{"compound": "Mg₄Sr", "space_group": "I4/m", "method": "DFT-r2SCAN", "average QTAIM charge of Sr [e]": 1.17, "average QTAIM charge of Mg [e]": -0.29}
{"compound": "AlTi₂Zn", "space_group": "I4/mmm", "method": "DFT-r2SCAN", "mean atomic volume [Å³/atom]": 15.6}
{"compound": "Co(0001) in contact with layered boron nitride-type BN(0001)", "expt.": "Co on BN (cubic): work of adhesion = 0.178 J/m² (polycrystal, liquid metal, high pressure high temperature contact, from solidified droplets, wetting angle)", "method": "r2SCAN+rVV10", "remark": "this method failed its lab check", "ideal work of separation (W_sep) [J/m²]": 0.48, "adhesion work (no more than twice the surface energy of the metal) [J/m²]": 0.48, "contact angle (CA) [°]": 144}
{"compound": "ScNiRuP2", "space_group": "I-4m2", "method": "DFT-r2SCAN", "L* (CIELAB colour)": 76, "a* coordinate in CIELAB color space": 2, "CIELAB b* (+ yellow, − blue)": 0.00, "C* (CIELAB color)": 2}